Li4GeSe4 in I-42m by HSEsol → heat of formation -1.00 eV/atom
MgGa₂SiN₄ in I4̄2m by HSE06 → heat of formation -0.88 eV/atom
Rh₂OsO₆ in P4₂/mnm by r2SCAN → heat of formation -1.09 eV/atom
Th5OsAs4 in P4/nmm by r2SCAN → heat of formation -1.32 eV/atom
NaAu₂ in Fd3̄m by LDA → heat of formation -0.34 eV/atom
Mn3(AsO4)(OH)4 in Pnma by r2SCAN+U → heat of formation -1.62 eV/atom
AlPBr4Cl4 in P-4m2 by r2SCAN → heat of formation -0.96 eV/atom
Pb3ZrS2 in P-3m1 by r2SCAN → heat of formation -0.88 eV/atom